First-principles data

crystal  symmetry  method  remark  result
Hf2ZrS3Se3  P31m  r²SCAN+D3(BJ)  -  unit cell volume 215.0 Å³; number of atoms in the cell 9; volume per atom 23.89 Å³
alpha-SnO  -  r²SCAN+rVV10  -  cell volume V 68.64 Å³; number of atoms in the cell 4
MoSSe  P-6m2  PBE+D3(BJ)  -  cell volume (Z = 2) 110.7 Å³
cubic BaZrO3  Pm-3m  RPBE  -  unit cell volume (5 atoms) 77.36 Å³
fersmite (CaNb2O6)  -  DFT (PBEsol)  -  conventional cell volume (Z = 4) 447.8 Å³
K2PdTe2  Immm  r²SCAN+rVV10  -  cell volume V 319.0 Å³; number of formula units Z 2; volume per atom 31.90 Å³
BaCu2Te2  Pnma  r²SCAN+rVV10  -  unit cell volume 506.8 Å³; number of atoms in the cell 20
CuGa3  Cmmm  r2SCAN meta-GGA  doubtful: it relaxed to a cell whose proportions differ from the given one's by over 8%  conventional cell volume (8 atoms) 126.6 Å³